{"compound": "TlBeCrTe3", "space_group": "P21/m", "method": "r2SCAN+rVV10", "volume of the conventional unit cell (12 atoms) [Å³]": 329.6, "volume per atom [Å³]": 27.47}
{"compound": "C7H3F2N", "space_group": "P21/m", "method": "r2SCAN+rVV10+SOC", "volume of the unit cell [Å³]": 288.4, "number of formula units Z": 2}
{"compound": "MgCa3Ge6", "space_group": "Pm", "method": "r2SCAN+SOC", "cell volume [Å³]": 265.2, "number of formula units Z": 1}
{"compound": "stannic sulfide", "space_group": "Pna21", "method": "GGA-PBEsol", "cell volume [Å³]": 327.8, "number of atoms in the cell": 12}
{"compound": "Cs2PbCdO4", "space_group": "I-4", "method": "r²SCAN", "cell volume (16 atoms) [Å³]": 349.6}
{"compound": "Zr2NiS4", "space_group": "Fd-3m", "method": "r²SCAN", "unit cell volume [Å³]": 1089, "number of formula units Z": 8, "volume per atom [Å³]": 19.45}
{"compound": "TaSi2C3", "space_group": "P63mc", "method": "MS-PBEl", "volume of the unit cell [Å³]": 140.4, "number of formula units Z": 2, "volume per atom [Å³]": 11.70}
{"compound": "V3B2", "space_group": "P4/mbm", "method": "vdW-DF3-opt2", "cell volume V [Å³]": 97.28, "number of atoms in the cell": 10}
{"compound": "WInO4", "space_group": "P2/c", "method": "r²SCAN", "unit cell volume (Z = 4) [Å³]": 327.1, "volume per atom [Å³]": 13.63}
{"compound": "Ti3TlTe6", "space_group": "P-3m1", "method": "r²SCAN", "cell volume V (Z = 1) [Å³]": 287.4, "volume per atom [Å³]": 28.74}
{"compound": "CaHf5Pd", "space_group": "I4/mmm", "method": "r²SCAN", "volume of the unit cell (140 atoms) [Å³]": 3360}
{"compound": "Ni7Zr", "space_group": "P-6m2", "method": "MACE-MPA-0 (machine-learned potential)", "cell volume (Z = 1) [Å³]": 96.61, "volume per atom [Å³]": 12.08}
{"compound": "cubic Laves phase Fe2Lu", "method": "BLYP", "unit cell volume [Å³]": 378.2, "number of atoms in the cell": 24, "volume per atom [Å³]": 15.76}
{"compound": "Pt6HfGe6", "space_group": "P6/mmm", "method": "GGA-PBEsol", "conventional cell volume (13 atoms) [Å³]": 214.2}
{"compound": "CuAgP2S2", "space_group": "P31", "method": "r²SCAN", "unit cell volume [Å³]": 339.3, "number of formula units Z": 3}
{"compound": "FePdGeSi", "space_group": "P21", "method": "PET-OMat-S (machine-learned potential)", "unit cell volume [Å³]": 107.6, "number of atoms in the cell": 8}
{"compound": "UNaAsO6", "space_group": "P312", "method": "r²SCAN", "unit cell volume [Å³]": 121.3, "number of formula units Z": 1}
{"compound": "AuPd2", "space_group": "Immm", "method": "r2SCAN+SOC", "unit cell volume [Å³]": 94.14, "number of formula units Z": 2, "volume per atom [Å³]": 15.69}
{"compound": "V5Ta2TiC4", "space_group": "P3m1", "method": "GGA-PBE", "unit cell volume [Å³]": 144.6, "number of atoms in the cell": 12}
{"compound": "ordered HgSe0.25Te0.75", "space_group": "Pmm2", "method": "Stillinger-Weber (force field)", "cell volume V (8 atoms) [Å³]": 257.9}
{"compound": "Sc4C2S", "space_group": "R-3m", "method": "r²SCAN", "volume of the unit cell (hexagonal axes, Z = 3) [Å³]": 345.7}
{"compound": "Janus SnSSe", "method": "r2SCAN+rVV10", "unit cell volume [Å³]": 74.03, "number of atoms in the cell": 3}
{"compound": "CdZn3Be4Se8", "space_group": "P1", "method": "MACE-MPA-0 (machine-learned potential)", "cell volume (16 atoms) [Å³]": 337.6, "volume per atom [Å³]": 21.10}
{"compound": "Np2RbF7", "space_group": "Cmmm", "method": "r²SCAN", "unit-cell volume [Å³]": 402.8, "number of formula units Z": 2, "volume per atom [Å³]": 20.14}